EAM (force field) run on orthorhombic Ta5Pt [Cmmm] finished: unit cell volume = 214.2 Å³, number of formula units Z = 2, volume per atom = 17.85 Å³
DFT-r2SCAN run on beta-NiZn [Pm-3m] finished: unit cell volume = 23.12 Å³, number of atoms in the cell = 2
DFT-r2SCAN run on orthorhombic Zr6MoRu5 [Cmmm] finished: unit cell volume (Z = 2) = 419.3 Å³
DFT-PBEsol run on NiRhAl3 [Cmcm] finished: unit cell volume (20 atoms) = 262.9 Å³